Simulation summary

formula  space group  functional  remark  result
Bi$_2$Ca$_6$P  P2$_1$/c  r2SCAN+rVV10  -  unit cell volume (18 atoms) 599.4 Å³; volume per atom 33.30 Å³
Co$_2$Fe$_3$Mn  Cmmm  r2SCAN meta-GGA  -  unit-cell volume (Z = 2) 140.2 Å³
CuGeP$_2$  I$\bar{4}$2d  PET-OMAD-S (machine-learned potential)  -  volume of the conventional unit cell (16 atoms) 293.3 Å³
Np$_2$O$_8$Pb  C2/m  r2SCAN meta-GGA  -  unit-cell volume (Z = 2) 353.3 Å³
GaScY  P4/nmm  MACE-MPA-0 (machine-learned potential)  -  cell volume (Z = 2) 145.8 Å³; volume per atom 24.31 Å³
ordered AlAs$_{0.5}$Sb$_{0.5}$  Pmn2$_1$  DFT (PBEsol)  -  volume of the unit cell (8 atoms) 207.5 Å³; volume per atom 25.94 Å³
Na2Sn(SO4)2  R-3m  r2SCAN meta-GGA  -  unit-cell volume (hexagonal axes, 39 atoms) 476.2 Å³
Rh$_2$Sn$_2$Sr$_3$  Pbcm  r2SCAN meta-GGA  -  volume of the conventional unit cell 759.9 Å³; number of formula units Z 4
Be$_2$Ga$_2$O$_5$  Ima2  DFT (PBEsol)  -  unit cell volume 312.5 Å³; number of atoms in the cell 36
Cu$_3$PSb  Pmm2  DFT (PBE)  -  unit cell volume (Z = 1) 86.48 Å³
B$_2$FeO$_6$Y  R$\bar{3}$  DFT (PBEsol)  not the ground state  cell volume (hexagonal axes) 308.6 Å³; number of atoms in the cell 30
ScMo2Al4  I4/mmm  r2SCAN meta-GGA  -  unit cell volume (Z = 2) 230.9 Å³; volume per atom 16.50 Å³